{"formula": "Ta2Ru4CuGe", "sg": "P4/mmm", "case": "element: Ge", "xc": "r2SCAN, harmonic", "ω_upper/ω_lower of the lowest phonon gap (r2SCAN, 1 if none)": 1, "zero-point energy (ZPE) calculated with r2SCAN [meV per atom]": 31.9, "r2SCAN vibrational entropy at 298 K [J/(mol K)]": 254.4, "average vibrational frequency of Ge (r2SCAN) [cm-1]": 181, "germanium mean force constant ⟨F⟩ calculated with r2SCAN [N/m]": 147, "RMS displacement of Ge along one axis at 0 K (r2SCAN) [angstrom]": 0.0373}
{"formula": "zincite (zinc(II) oxide) (ZnO)", "xc": "r2SCAN, harmonic", "ω_upper/ω_lower of the lowest phonon gap (r2SCAN, 1 if none)": 1.41, "zero-point energy (ZPE) calculated with r2SCAN [meV per atom]": 59.2, "r2SCAN vibrational entropy at 298 K [J/(mol K)]": 44.0, "expt.": "standard entropy = 43.64 J/(mol K) (single crystal, 298.15 K, calorimetry)"}
{"formula": "Ni4Zn3Si", "sg": "P4/mmm", "xc": "r2SCAN, harmonic", "ω_upper/ω_lower of the lowest phonon gap (r2SCAN, 1 if none)": 1.14, "zero-point energy (ZPE) calculated with r2SCAN [meV per atom]": 36.5, "r2SCAN vibrational entropy at 298 K [J/(mol K)]": 234.4}
{"formula": "Ti2Os4ZnSi", "sg": "R-3m", "case": "element: Zn", "xc": "r2SCAN, harmonic", "ω_upper/ω_lower of the lowest phonon gap (r2SCAN, 1 if none)": 1.18, "zero-point energy (ZPE) calculated with r2SCAN [meV per atom]": 37.0, "r2SCAN vibrational entropy at 298 K [J/(mol K)]": 235.2, "average vibrational frequency of Zn (r2SCAN) [cm-1]": 199, "zinc mean force constant ⟨F⟩ calculated with r2SCAN [N/m]": 161, "RMS displacement of Zn along one axis at 0 K (r2SCAN) [angstrom]": 0.0377}
{"formula": "Lu6WBi2", "sg": "P-62m", "xc": "r2SCAN, harmonic", "ω_upper/ω_lower of the lowest phonon gap (r2SCAN, 1 if none)": 1.1, "zero-point energy (ZPE) calculated with r2SCAN [meV per atom]": 17.9, "r2SCAN vibrational entropy at 298 K [J/(mol K)]": 414.0}
{"formula": "PrHfF7", "sg": "P21", "xc": "r2SCAN, harmonic", "ω_upper/ω_lower of the lowest phonon gap (r2SCAN, 1 if none)": 1.34, "zero-point energy (ZPE) calculated with r2SCAN [meV per atom]": 46.5, "r2SCAN vibrational entropy at 298 K [J/(mol K)]": 253.8}
{"formula": "Mo2TcB2", "sg": "P4/mbm", "xc": "r2SCAN, harmonic", "ω_upper/ω_lower of the lowest phonon gap (r2SCAN, 1 if none)": 1.65, "zero-point energy (ZPE) calculated with r2SCAN [meV per atom]": 59.8, "r2SCAN vibrational entropy at 298 K [J/(mol K)]": 104.0}
{"formula": "ZnAl2GeN4", "sg": "Pmn21", "xc": "r2SCAN, harmonic", "ω_upper/ω_lower of the lowest phonon gap (r2SCAN, 1 if none)": 1.05, "zero-point energy (ZPE) calculated with r2SCAN [meV per atom]": 88.1, "r2SCAN vibrational entropy at 298 K [J/(mol K)]": 106.4}
{"formula": "Nb4Pt4In3Ga", "sg": "P-43m", "xc": "r2SCAN+rVV10, harmonic", "ω_upper/ω_lower of the lowest phonon gap (r2SCAN, 1 if none)": 1, "zero-point energy (ZPE) calculated with r2SCAN [meV per atom]": 30.0, "r2SCAN vibrational entropy at 298 K [J/(mol K)]": 403}
{"formula": "Nb2Co3Si", "sg": "P63/mmc", "xc": "r2SCAN, harmonic", "ω_upper/ω_lower of the lowest phonon gap (r2SCAN, 1 if none)": 1.13, "zero-point energy (ZPE) calculated with r2SCAN [meV per atom]": 39.7, "r2SCAN vibrational entropy at 298 K [J/(mol K)]": 168.0}
{"formula": "zirconium orthosilicate (ZrSiO4)", "sg": "I41/amd", "xc": "r2SCAN, harmonic", "ω_upper/ω_lower of the lowest phonon gap (r2SCAN, 1 if none)": 1.07, "zero-point energy (ZPE) calculated with r2SCAN [meV per atom]": 88.7, "r2SCAN vibrational entropy at 298 K [J/(mol K)]": 85.2, "expt.": "standard entropy = 85 J/(mol K) (tetragonal)"}
{"formula": "NdCoSi", "sg": "P4/nmm", "xc": "r2SCAN+rVV10, harmonic", "ω_upper/ω_lower of the lowest phonon gap (r2SCAN, 1 if none)": 1.2, "zero-point energy (ZPE) calculated with r2SCAN [meV per atom]": 42.5, "r2SCAN vibrational entropy at 298 K [J/(mol K)]": 83.1}
{"formula": "Hf2TaC2", "sg": "C2/c", "xc": "r2SCAN, harmonic", "ω_upper/ω_lower of the lowest phonon gap (r2SCAN, 1 if none)": 2.52, "zero-point energy (ZPE) calculated with r2SCAN [meV per atom]": 60.3, "r2SCAN vibrational entropy at 298 K [J/(mol K)]": 118.5}
{"formula": "Hf5CuSn3", "sg": "P63/mcm", "xc": "r2SCAN, harmonic", "ω_upper/ω_lower of the lowest phonon gap (r2SCAN, 1 if none)": 1, "zero-point energy (ZPE) calculated with r2SCAN [meV per atom]": 22.6, "r2SCAN vibrational entropy at 298 K [J/(mol K)]": 370.8}
{"formula": "In3Se2", "sg": "R-3m", "xc": "r2SCAN+rVV10, harmonic", "ω_upper/ω_lower of the lowest phonon gap (r2SCAN, 1 if none)": 1, "zero-point energy (ZPE) calculated with r2SCAN [meV per atom]": 17.1, "r2SCAN vibrational entropy at 298 K [J/(mol K)]": 238.0}
{"formula": "AgCuGa2O4", "sg": "P-6m2", "xc": "r2SCAN, harmonic", "ω_upper/ω_lower of the lowest phonon gap (r2SCAN, 1 if none)": 1.05, "zero-point energy (ZPE) calculated with r2SCAN [meV per atom]": 62.8, "r2SCAN vibrational entropy at 298 K [J/(mol K)]": 169.6}
{"formula": "PbAl2O(BO3)2", "sg": "R32", "xc": "r2SCAN, harmonic", "ω_upper/ω_lower of the lowest phonon gap (r2SCAN, 1 if none)": 1.1, "zero-point energy (ZPE) calculated with r2SCAN [meV per atom]": 97.9, "r2SCAN vibrational entropy at 298 K [J/(mol K)]": 216}
{"formula": "SrCaMg", "sg": "P4/nmm", "xc": "r2SCAN+rVV10, harmonic", "ω_upper/ω_lower of the lowest phonon gap (r2SCAN, 1 if none)": 1, "zero-point energy (ZPE) calculated with r2SCAN [meV per atom]": 21.4, "r2SCAN vibrational entropy at 298 K [J/(mol K)]": 127.2}
{"formula": "HoScO3", "sg": "Pnma", "xc": "r2SCAN, harmonic", "ω_upper/ω_lower of the lowest phonon gap (r2SCAN, 1 if none)": 1.02, "zero-point energy (ZPE) calculated with r2SCAN [meV per atom]": 62.3, "r2SCAN vibrational entropy at 298 K [J/(mol K)]": 102.0}
{"formula": "Ti5N7", "sg": "P4/mmm", "xc": "r2SCAN, harmonic", "ω_upper/ω_lower of the lowest phonon gap (r2SCAN, 1 if none)": 1.07, "zero-point energy (ZPE) calculated with r2SCAN [meV per atom]": 77.9, "r2SCAN vibrational entropy at 298 K [J/(mol K)]": 190}
{"formula": "silver chromium thiophosphate (AgCrP2S6)", "sg": "P312", "xc": "harmonic phonons (r2SCAN+rVV10, with PBEsol+U's Born charges)", "ω_upper/ω_lower of the lowest phonon gap (r2SCAN, 1 if none)": 1.09, "zero-point energy (ZPE) calculated with r2SCAN [meV per atom]": 48.4, "r2SCAN vibrational entropy at 298 K [J/(mol K)]": 275, "molar heat capacity at constant volume at 298 K (harmonic, r²SCAN) [J/(mol K)]": 212}
{"formula": "pyrochlore erbium hafnate (Er2Hf2O7)", "case": "element: Er, at: L", "xc": "r2SCAN, harmonic", "ω_upper/ω_lower of the lowest phonon gap (r2SCAN, 1 if none)": 1.08, "zero-point energy (ZPE) calculated with r2SCAN [meV per atom]": 59.5, "r2SCAN vibrational entropy at 298 K [J/(mol K)]": 267, "ω_min(L) from r2SCAN (negative if imaginary) [cm-1]": 30, "average vibrational frequency of Er (r2SCAN) [cm-1]": 102, "erbium mean force constant ⟨F⟩ calculated with r2SCAN [N/m]": 158}
{"formula": "strontium tellurate (SrTeO4)", "sg": "Pbcn", "xc": "r2SCAN, harmonic", "ω_upper/ω_lower of the lowest phonon gap (r2SCAN, 1 if none)": 1.04, "zero-point energy (ZPE) calculated with r2SCAN [meV per atom]": 67.4, "r2SCAN vibrational entropy at 298 K [J/(mol K)]": 126.0}
{"formula": "TbIr3B2", "sg": "P6/mmm", "xc": "r2SCAN, harmonic", "ω_upper/ω_lower of the lowest phonon gap (r2SCAN, 1 if none)": 1, "zero-point energy (ZPE) calculated with r2SCAN [meV per atom]": 43.7, "r2SCAN vibrational entropy at 298 K [J/(mol K)]": 189.0}
{"formula": "Hf2V3Co", "sg": "R-3m", "xc": "r2SCAN, harmonic", "ω_upper/ω_lower of the lowest phonon gap (r2SCAN, 1 if none)": 1, "zero-point energy (ZPE) calculated with r2SCAN [meV per atom]": 33.8, "r2SCAN vibrational entropy at 298 K [J/(mol K)]": 186.0}
{"formula": "ThNi2Ir3", "sg": "P6/mmm", "xc": "r2SCAN, harmonic", "ω_upper/ω_lower of the lowest phonon gap (r2SCAN, 1 if none)": 1.22, "zero-point energy (ZPE) calculated with r2SCAN [meV per atom]": 27.8, "r2SCAN vibrational entropy at 298 K [J/(mol K)]": 222.6}
{"formula": "Y3ThH6", "sg": "R-3m", "xc": "r2SCAN, harmonic", "ω_upper/ω_lower of the lowest phonon gap (r2SCAN, 1 if none)": 4.48, "zero-point energy (ZPE) calculated with r2SCAN [meV per atom]": 124.4, "r2SCAN vibrational entropy at 298 K [J/(mol K)]": 168}
{"formula": "Sc2SbTe", "sg": "R-3m", "case": "element: Te", "xc": "r2SCAN+rVV10, harmonic", "ω_upper/ω_lower of the lowest phonon gap (r2SCAN, 1 if none)": 1.1, "zero-point energy (ZPE) calculated with r2SCAN [meV per atom]": 26.8, "r2SCAN vibrational entropy at 298 K [J/(mol K)]": 148.0, "average vibrational frequency of Te (r2SCAN) [cm-1]": 108, "tellurium mean force constant ⟨F⟩ calculated with r2SCAN [N/m]": 100, "RMS displacement of Te along one axis at 0 K (r2SCAN) [angstrom]": 0.0376}
{"formula": "Nb3NiSi3", "sg": "C2/m", "xc": "r2SCAN, harmonic", "ω_upper/ω_lower of the lowest phonon gap (r2SCAN, 1 if none)": 1.19, "zero-point energy (ZPE) calculated with r2SCAN [meV per atom]": 48.7, "r2SCAN vibrational entropy at 298 K [J/(mol K)]": 165.2}
{"formula": "InVO4", "sg": "P21", "xc": "r2SCAN, harmonic", "ω_upper/ω_lower of the lowest phonon gap (r2SCAN, 1 if none)": 1.18, "zero-point energy (ZPE) calculated with r2SCAN [meV per atom]": 71.8, "r2SCAN vibrational entropy at 298 K [J/(mol K)]": 107.4}
{"formula": "BiGaO3", "sg": "Pcca", "xc": "r2SCAN, harmonic", "ω_upper/ω_lower of the lowest phonon gap (r2SCAN, 1 if none)": 1.08, "zero-point energy (ZPE) calculated with r2SCAN [meV per atom]": 59.0, "r2SCAN vibrational entropy at 298 K [J/(mol K)]": 120.0}
{"formula": "LuBiO2", "sg": "R-3m", "xc": "r2SCAN, harmonic", "ω_upper/ω_lower of the lowest phonon gap (r2SCAN, 1 if none)": 1.23, "zero-point energy (ZPE) calculated with r2SCAN [meV per atom]": 44.2, "r2SCAN vibrational entropy at 298 K [J/(mol K)]": 123.2}